Formula & Symmetry & Functional & CIE L* & a* (CIELAB colour) & Colour coordinate b* & C* \\
\hline
Ta$_2$WCo$_9$ & No. 123 & r2SCAN & 84 & 0.00 & -1 & 1 \\
Th$_5$AsS$_4$ & No. 71 & r2SCAN & 83 & -3 & 42 & 42 \\
SrNbIr$_2$Al & No. 119 & r2SCAN & 75 & 1 & 3 & 3 \\
BaNi$_2$Sn$_2$ & No. 12 & r2SCAN & 73 & 2 & 13 & 13 \\